DFT results

We ran r²SCAN on Ra2N2H in C2/c and found that its mean atoms-in-molecules (AIM) charge on Ra is 1.33 e, its mean atoms-in-molecules (AIM) charge on N is -0.95 e and its mean atoms-in-molecules (AIM) charge on H is -0.77 e.

When La2Mo2N5 in P4/mmm, tetragonal is calculated with r²SCAN, the mean atoms-in-molecules (AIM) charge on La is 1.91 e, the mean atoms-in-molecules (AIM) charge on Mo is 1.89 e and the mean atoms-in-molecules (AIM) charge on N is -1.52 e.

We ran r²SCAN+rVV10 on Sc6Sb5Te in C2/m and found that its mean atoms-in-molecules (AIM) charge on Sc is 1.58 e, its mean atoms-in-molecules (AIM) charge on Sb is -1.63 e and its mean atoms-in-molecules (AIM) charge on Te is -1.35 e.

When ZrNb2B6 in P6/mmm, hexagonal is calculated with r²SCAN, the mean atoms-in-molecules (AIM) charge on Zr is 1.65 e, the mean atoms-in-molecules (AIM) charge on Nb is 1.39 e and the mean atoms-in-molecules (AIM) charge on B is -0.74 e.

When Na4Ga3Si3O12Br sodalite is calculated with r²SCAN, the mean atoms-in-molecules (AIM) charge on Na is 0.89 e, the mean atoms-in-molecules (AIM) charge on Ga is 2.00 e, the mean atoms-in-molecules (AIM) charge on Si is 3.33 e, the mean atoms-in-molecules (AIM) charge on O is -1.56 e and the mean atoms-in-molecules (AIM) charge on Br is -0.86 e.

We ran r²SCAN on Ni4Ge3Si in P2_1/m, monoclinic and found that its mean atoms-in-molecules (AIM) charge on Ni is -0.24 e, its mean atoms-in-molecules (AIM) charge on Ge is 0.17 e and its mean atoms-in-molecules (AIM) charge on Si is 0.46 e.

We ran r²SCAN+U on CaCu3Mn3RuO12 in R-3, rhombohedral and found that its mean atoms-in-molecules (AIM) charge on Ca is 1.61 e, its mean atoms-in-molecules (AIM) charge on Cu is 1.22 e, its mean atoms-in-molecules (AIM) charge on Mn is 1.97 e, its mean atoms-in-molecules (AIM) charge on Ru is 2.06 e and its mean atoms-in-molecules (AIM) charge on O is -1.10 e.

When C14H8O2 in P21/c is calculated with r²SCAN+rVV10, the mean atoms-in-molecules (AIM) charge on C is 0.13 e, the mean atoms-in-molecules (AIM) charge on H is 0.07 e and the mean atoms-in-molecules (AIM) charge on O is -1.18 e.

When Ba3ZnIn in P2_1/c, monoclinic is calculated with r²SCAN, the mean atoms-in-molecules (AIM) charge on Ba is 0.89 e, the mean atoms-in-molecules (AIM) charge on Zn is -1.30 e and the mean atoms-in-molecules (AIM) charge on In is -1.36 e.

When Y4AsSe3 in Cmmm, orthorhombic is calculated with r²SCAN, the mean atoms-in-molecules (AIM) charge on Y is 1.73 e, the mean atoms-in-molecules (AIM) charge on As is -2.08 e and the mean atoms-in-molecules (AIM) charge on Se is -1.61 e.

When C6H4Cl2O2 in P2_1/c, monoclinic is calculated with r²SCAN+rVV10, the mean atoms-in-molecules (AIM) charge on C is 0.24 e, the mean atoms-in-molecules (AIM) charge on H is 0.36 e, the mean atoms-in-molecules (AIM) charge on O is -1.20 e and the mean atoms-in-molecules (AIM) charge on Cl is -0.24 e.

We ran r²SCAN on Y6Ag5Au in Cmmm, orthorhombic and found that its mean atoms-in-molecules (AIM) charge on Y is 1.62 e, its mean atoms-in-molecules (AIM) charge on Ag is -1.53 e and its mean atoms-in-molecules (AIM) charge on Au is -2.03 e.

We ran r²SCAN on Nb2NiPt9 in P4/mmm, tetragonal and found that its mean atoms-in-molecules (AIM) charge on Nb is 1.74 e, its mean atoms-in-molecules (AIM) charge on Ni is 0.51 e and its mean atoms-in-molecules (AIM) charge on Pt is -0.44 e.

When Ti4Nb2C3As3 in C2/c is calculated with r²SCAN, the mean atoms-in-molecules (AIM) charge on Ti is 1.59 e, the mean atoms-in-molecules (AIM) charge on Nb is 1.53 e, the mean atoms-in-molecules (AIM) charge on C is -1.96 e and the mean atoms-in-molecules (AIM) charge on As is -1.18 e.

When La5RuPt2 in C2/m, monoclinic is calculated with r²SCAN, the mean atoms-in-molecules (AIM) charge on La is 1.09 e, the mean atoms-in-molecules (AIM) charge on Ru is -1.81 e and the mean atoms-in-molecules (AIM) charge on Pt is -1.82 e.

When Sc2Ga3Al in P6_3/mmc, hexagonal is calculated with r²SCAN, the mean atoms-in-molecules (AIM) charge on Sc is 1.37 e, the mean atoms-in-molecules (AIM) charge on Ga is -1.08 e and the mean atoms-in-molecules (AIM) charge on Al is 0.52 e.

We ran r²SCAN+rVV10 on C6H10AuCl in P4_1, tetragonal and found that its mean atoms-in-molecules (AIM) charge on Au is 0.32 e, its mean atoms-in-molecules (AIM) charge on C is -0.03 e, its mean atoms-in-molecules (AIM) charge on H is 0.04 e and its mean atoms-in-molecules (AIM) charge on Cl is -0.53 e.

When Zr3PdPt2In2Ga in Amm2, orthorhombic is calculated with r²SCAN, the mean atoms-in-molecules (AIM) charge on Zr is 1.71 e, the mean atoms-in-molecules (AIM) charge on Pd is -1.24 e, the mean atoms-in-molecules (AIM) charge on Pt is -1.98 e, the mean atoms-in-molecules (AIM) charge on In is 0.02 e and the mean atoms-in-molecules (AIM) charge on Ga is 0.05 e.

When C5H13ClN2O2S in P2_1/m, monoclinic is calculated with r²SCAN+rVV10, the mean atoms-in-molecules (AIM) charge on C is 0.19 e, the mean atoms-in-molecules (AIM) charge on H is 0.15 e, the mean atoms-in-molecules (AIM) charge on O is -1.39 e, the mean atoms-in-molecules (AIM) charge on N is -1.22 e, the mean atoms-in-molecules (AIM) charge on S is 3.11 e and the mean atoms-in-molecules (AIM) charge on Cl is -0.77 e.

We ran r²SCAN on Lu3GaSe2 in Immm, orthorhombic and found that its mean atoms-in-molecules (AIM) charge on Lu is 1.66 e, its mean atoms-in-molecules (AIM) charge on Ga is -1.98 e and its mean atoms-in-molecules (AIM) charge on Se is -1.50 e.

When La5Rh3Ga2 in I2_13, cubic is calculated with r²SCAN, the mean atoms-in-molecules (AIM) charge on La is 1.16 e, the mean atoms-in-molecules (AIM) charge on Rh is -1.58 e and the mean atoms-in-molecules (AIM) charge on Ga is -0.52 e.

When Sr3TbRhO6 in R-3c, rhombohedral is calculated with r²SCAN, the mean atoms-in-molecules (AIM) charge on Sr is 1.58 e, the mean atoms-in-molecules (AIM) charge on Tb is 2.03 e, the mean atoms-in-molecules (AIM) charge on Rh is 1.18 e and the mean atoms-in-molecules (AIM) charge on O is -1.33 e.

When C6H5NO2S3 in P2_1/c, monoclinic is calculated with r²SCAN+rVV10, the mean atoms-in-molecules (AIM) charge on C is 0.42 e, the mean atoms-in-molecules (AIM) charge on H is 0.05 e, the mean atoms-in-molecules (AIM) charge on O is -1.20 e, the mean atoms-in-molecules (AIM) charge on N is -1.28 e and the mean atoms-in-molecules (AIM) charge on S is 0.31 e.

When V13Mn3 in Amm2, orthorhombic is calculated with r²SCAN, the mean atoms-in-molecules (AIM) charge on V is 0.18 e and the mean atoms-in-molecules (AIM) charge on Mn is -0.76 e.